Ti6PdIn (Pm-3) by LDA => unit cell volume (8 atoms) 126.8 Å³, volume per atom 15.85 Å³
Sc6RuTe2 (P-62m) by r2SCAN => cell volume V 199.8 Å³, number of formula units Z 1
Fe4ZnGa3 (R-3m) by PET-OMat-S (machine-learned potential) => unit-cell volume (hexagonal axes, Z = 3) 287.9 Å³, volume per atom 12.00 Å³
B6P (boron subphosphide) (R-3m) by revPBE => volume of the unit cell (hexagonal axes, 42 atoms) 373.8 Å³, volume per atom 8.900 Å³